Computed values

## Y4Ga2O (#11)
Boltzmann equation in r²SCAN results
remark: without scattering by electrons or spins; metallic, and in good metals electrons carry most of the heat; the lattice part leaves out scattering by electrons, so may be too high
ratio of the best direction's lattice thermal conductivity to the worst's at 300 K by the Boltzmann equation in r2SCAN: 1.54
lattice thermal conductivity in its worst direction at 300 K by the Boltzmann equation in r2SCAN: 2.22 W/(m K)
mean lattice thermal conductivity in r2SCAN at 300 K: 2.7 W/(m K)

## Sr3Al5 (#194)
DFT-r2SCAN results
volume: 26 Å³ per atom

## ScRhSnAl4 (#123)
DFT-PBEsol results
lowest optical phonon at the zone centre (negative if imaginary): 114.5 cm⁻¹

## AgRhS2 (#156)
G0W0 with spin-orbit coupling results
theoretical band gap: 1.1 eV

## MgRuAl (#47)
DFT-r2SCAN results
lowest optical phonon at the zone centre (negative if imaginary): 160.2 cm⁻¹

## Mg3AlB8 (#191)
DFT-r2SCAN results
shear modulus: 132 GPa
Young's modulus: 312 GPa
Poisson ratio: 0.18
density: 2.80 g/cm³
hydrostatic bulk modulus: 160 GPa
universal anisotropy index: 2.0

## Ba(SCN)Cl (#11), hole transport
r²SCAN with spin–orbit coupling results
Seebeck coefficient at 600 K (doping 1e+18 per cm³): 781 μV/K
Seebeck coefficient at 600 K (doping 1e+19 per cm³): 583 μV/K
Seebeck coefficient at 600 K (doping 1e+20 per cm³): 386 μV/K
Seebeck coefficient at 600 K (doping 1e+21 per cm³): 196 μV/K

## perovskite strontium ferrate(IV), +3% biaxial strain in the (110) plane, other dimensions held
PBEsol+DMFT results
largest lasting moment of a d shell in the paramagnet: 3.783 μB
largest instantaneous moment of a d shell: 3.940 μB

## (100)-oriented YPt5Al2 surface (#139), 8.1 Å film
DFT-PBEsol results
density of states within about 0.2 eV of the Fermi level: 0.428 states/eV per atom

## GeCO4 (#82)
DFT-HSE06 results
theoretical band gap: 6.9 eV

## Al2AsP (#115), Mn at an interstitial site
the study of a defect (r²SCAN, against HSE06's band edges) results
defect's formation energy in mid-gap, under the growth that favours it: 1.72 eV
interstitial's formation energy in mid-gap, from its element: 1.45 eV

## AgNi (#123)
DFT-PBEsol results
formation energy: 0.3 eV per atom